When HgZn3Se4 (Amm2) is calculated with DFT (LDA), the cell volume (16 atoms) is 368.2 Å³.

When BeTcTi2 (Fm-3m) is calculated with DFT (r2SCAN), the cell volume (Z = 4) is 224.6 Å³.

When In2Rh (P4/mmm) is calculated with AM05, the cell volume is 62.26 Å³ and the number of atoms in the cell is 3.

When MgZn4S5 (I-4m2) is calculated with PET-MAD-S 1.6 (machine-learned potential), the cell volume (20 atoms) is 403.2 Å³.

When Al4Cd2Nb3Zr5 (Pmm2) is calculated with DFT (r2SCAN), the cell volume is 267.1 Å³, the number of formula units Z is 1 and the volume per atom is 19.08 Å³.

We ran optPBE-vdW on Al4Ga4N5As3 (P3m1) and found that its cell volume is 247.9 Å³ and its number of formula units Z is 1.

When LaAuSTe (R-3m) is calculated with rev-vdW-DF2, the cell volume (hexagonal axes, Z = 6) is 680.6 Å³ and the volume per atom is 28.36 Å³.

When LaMg2Ca (Immm) is calculated with PET-OMAD-S (machine-learned potential), the cell volume (Z = 2) is 240.7 Å³.